## Ca6Pb2NF in Fm-3m
DFT-HSE06 results
formation energy: -1.27 eV per atom

## AuSe2SrTeY in Cmcm, No. 63
r2SCAN+rVV10 results
field gradient Vzz (Te): -19.0 ×10²¹ V/m²
field gradient's asymmetry (Te): 0.34
field gradient Vzz (Se): 19.3 ×10²¹ V/m²
field gradient's asymmetry (Se): 0.16

## melt-quenched amorphous AlPO4
r2SCAN+rVV10 results
remark: a learned potential made the glass
density: 2.49 g/cm³

## chalcopyrite BeSnAs2 in I-42d
DFT-r2SCAN results
density: 5.18 g/cm³
energy above competing phases: -73 meV/atom
cohesive energy: 3.45 eV/atom

## Mn3Te in Pmmn, No. 59
DFT-r2SCAN results
net magnetic moment: 0.89 μB per atom

## BaSi6 in Im-3m, No. 229
DFT-r2SCAN results
remark: metallic, and in good metals electrons carry most of the heat
bulk over shear modulus: 5.20
longitudinal sound speed: 5.41 km/s
transverse sound speed: 2.12 km/s
mean sound speed: 2.40 km/s
Debye temperature: 255 K
minimum lattice thermal conductivity: 0.68 W/(m K)

## Ag2CdGa2S8Zn3 in P1, No. 1, Sr_Ag center, 1a site (0.49, 0.32, 0.52), most favorable growth conditions for the defect
r2SCAN with HSE06 band edges results
formation energy with Fermi level at valence band top (charge +1): 0.00 eV
formation energy with Fermi level at valence band top (charge 0): 2.63 eV
formation energy with Fermi level at valence band top (charge -1): 5.70 eV

## Ca2MgRh4Sb3 in P-4m2, No. 115
DFT-r2SCAN results
interband ε2 (3 eV): 7.9
interband ε2 (5 eV): 5.2

## Ca3NaO6Rh in R-3c, No. 167
DFT-r2SCAN results
computed least direct gap: 0.23 eV

## Zr in R-3m, (10-17) surface
r2SCAN+D4 results
surface energy: 1.67 J/m²
measured: Zr (α (hcp), P63/mmc): mean surface energy 1.9 J/m²

## GeSbTi in P4/nmm, No. 129
DFT-r2SCAN results
density: 7.13 g/cm³
energy above competing phases: -3 meV/atom
cohesive energy: 4.15 eV/atom
states at Fermi level: 0.41 per eV per atom

## P-3m1 SiTe2(10-10) on C2/m Al2O3(100)
r2SCAN+rVV10 results
remark: this method failed a lab check: work of separation
work of separation: 0.218 J/m²

## Ni3Zn2Sb in P-3m1
DFT-r2SCAN results
states at Fermi level with spin-orbit coupling: 0.44 per eV per atom

## AgBa2Ge4In3 in P-4m2, No. 115
DFT-r2SCAN results
mean Bader charge (Ba): 1.29 e
mean Bader charge (Ag): -0.27 e
mean Bader charge (In): 0.17 e
mean Bader charge (Ge): -0.70 e

## Ti4RhZn in P4/mmm
DFT-r2SCAN results
formation energy: -0.42 eV per atom

## Cd2Pb2SeTe3 in P3m1, No. 156
DFT-PBEsol results
computed smallest direct gap: 1.352 eV